1. trigonal Al1 As1 Ca1 Cd1 Si1 [P3m1]: r²SCAN volume per atom 22.7 Å³/atom
2. Na2TlLaCl6 [R3]: r2SCAN+rVV10 n(Cl 3p) per atom summed over filled states 5.6, mean energy of the filled chlorine 3p states measured from the valence band edge -1.65 eV
3. triclinic Li2C6H4O8S2·2H2O [P-1], free holes: HSE06+SOC (remark: The holes are so heavy that they may hop rather than move in bands, which the calculation assumes) thermopower at 300 K for a doping level of 1e+18 cm⁻³ 734 μV/K, thermopower at 300 K for a doping level of 1e+19 cm⁻³ 535 μV/K, thermopower at 300 K for a doping level of 1e+20 cm⁻³ 336 μV/K, thermopower at 300 K for a doping level of 1e+21 cm⁻³ 135 μV/K
4. tetragonal Sb1 Sr1 Y1 [I4/mmm]: r2SCAN+rVV10 ratio of absorption cross-section to particle volume for a small sphere suspended in water at wavelengths of 400 to 700 nm 11 μm²/μm³, ratio of absorption cross-section to particle volume for a small sphere suspended in water at wavelengths of 700 to 1350 nm 9.4 μm²/μm³
5. low-pressure Mg3BN3, single B ↔ Mg site swap, charge: 0: r²SCAN (remark: ends as another defect, in which an exchanged atom lies far from the site that it was given) antisite pair formation energy (nearby sites) 2.60 eV
6. tetragonal Co2 Fe1 Sb1 [I4/mmm]: HSE12s (remark: doubtful: the cell isn't fully relaxed) density of electronic states g(E) within roughly 0.2 eV on either side of the Fermi level 0.159 states/eV per atom, spin polarisation near the Fermi level -32.62 %, maximum atom-resolved spin moment 3.525 μB
7. MgHfN2 [I41/amd]: GGA-PBEsol (remark: without LO-TO splitting) highest-frequency Γ mode without LO–TO splitting 559 cm^-1
8. Sb on an AlGaAs2 (110) substrate: r²SCAN interfacial energy 0.665 J/m^2
9. sanmartinite (ZnWO4): r²SCAN ε_s 17.8; vs measured: static permittivity = 16.6
10. HfZrTiPd4As4 [Pm]: r²SCAN Hf 5d contribution to N(E_F) in states per eV per Hf atom 0.20, Zr 4d contribution to N(E_F) in states per eV per Zr atom 0.18, Ti 3d contribution to N(E_F) in states per eV per Ti atom 0.44, Pd 4d contribution to N(E_F) in states per eV per Pd atom 0.077, As 4s contribution to N(E_F) in states per eV per As atom 0.005, As 4p contribution to N(E_F) in states per eV per As atom 0.073
11. orthorhombic Ge2 O5 Sr1 [Cmce]: r²SCAN volume per atom 11.4 Å³/atom
12. tetragonal Cs2 O12 P4 Sr1 [I-4]: r²SCAN convex hull distance ΔE_hull 0.0 meV/atom, cohesive energy 5.26 eV/atom, mass density 3.44 g cm⁻³
13. Mg2ZrSnO6 [R3]: r2SCAN+SOC valence-band spin splitting 16 meV, CB spin splitting 0.00 meV
14. rhombohedral B2 Co1 Ga1 O6 [R-3]: HSE06 computed E_g (direct) 4.31 eV, computed band gap including spin-orbit coupling 4.25 eV
15. trigonal F6 Na2 Ti1 [P321], absolute temperature 300 K: r²SCAN lattice component of thermal conductivity (κ_l) 1.1 W m-1 K-1, isotopically pure lattice thermal conductivity 1.1 W m-1 K-1, lattice thermal conductivity at a crystallite size of 100 nm 1.0 W m-1 K-1, lattice contribution to the thermal diffusivity 0.44 mm²/s, heat capacity at constant volume (C_v) 2.55 MJ/(m³ K), anharmonic phonon line width in % of frequency (heat-capacity-weighted average) 7.8
16. Pb2ZrO6 [P-3m1]: LDA (remark: doubtful: it includes the strain energy of another functional's geometry) formation energy -1.99 eV/atom